DFT results

## CoCu4 (space group C2/m)
DFT (PBEsol) results
unit-cell volume (10 atoms): 111.4 Å³

## Ag8Te (space group I4/mmm)
r2SCAN meta-GGA results
unit-cell volume: 334.3 Å³
number of atoms in the cell: 18

## KPt2P2 (space group I4/mmm)
PET-MAD-S 1.6 (machine-learned potential) results
unit-cell volume (Z = 2): 217.3 Å³
volume per atom: 21.73 Å³

## Pt3Cu2 (space group P-3m1)
HSE06 hybrid DFT results
unit-cell volume: 70.25 Å³
number of atoms in the cell: 5

## IrCo2Ni (space group P21/m)
PET-OMat-S (machine-learned potential) results
unit-cell volume (8 atoms): 95.43 Å³

## CdIn2Te2Se2 (space group C2)
DFT (PBEsol) results
unit-cell volume: 440.5 Å³
number of formula units Z: 2
volume per atom: 31.46 Å³

## Li5LaSi4 (space group P4/m)
MACE-MPA-0 (machine-learned potential) results
unit-cell volume: 171.4 Å³
number of formula units Z: 1
volume per atom: 17.14 Å³

## Fe3Pt2Mn3 (space group P-4m2)
DFT (PBE) results
remark: not the ground state
unit-cell volume: 109.4 Å³
number of formula units Z: 1

## Ti2Ge (space group P4/nmm)
PET-MAD-S 1.6 (machine-learned potential) results
unit-cell volume (6 atoms): 98.15 Å³
volume per atom: 16.36 Å³

## C3H9ClGe (space group P21/m)
r2SCAN+D3(BJ) results
unit-cell volume (Z = 2): 308.3 Å³
volume per atom: 11.01 Å³

## BaNiO3 (space group Pm-3m)
HSE12s results
remark: doubtful
unit-cell volume: 62.46 Å³
number of atoms in the cell: 5

## SrTa2Nb2O6 (space group P4/mmm)
r2SCAN meta-GGA results
unit-cell volume: 139.8 Å³
number of atoms in the cell: 11

## CdAl2O4 (space group Imma)
r2SCAN meta-GGA results
unit-cell volume: 295.5 Å³
number of formula units Z: 4

## Li5Ba6Cu5MgGe4Si2S24 (space group P1)
r2SCAN meta-GGA results
unit-cell volume: 1073 Å³
number of atoms in the cell: 47

## HfRu2Ge (space group Fm-3m)
rev-vdW-DF2 results
unit-cell volume: 244.3 Å³
number of formula units Z: 4

## YHfCu4Al2 (space group P-6m2)
r2SCAN meta-GGA results
unit-cell volume: 128.4 Å³
number of atoms in the cell: 8